r2SCAN+rVV10 run on vacancy-ordered double perovskite Cl6PdRb2 (Fm-3m), at 300 K finished: phonon frequency below which 50% of the heat is carried = 39 cm⁻¹, phonon frequency below which 90% of the heat is carried = 66 cm⁻¹
r2SCAN+U run on orthorhombic CoF2O3W (Cmcm), at 300 K finished: phonon frequency below which 50% of the heat is carried = 75 cm⁻¹, phonon frequency below which 90% of the heat is carried = 736 cm⁻¹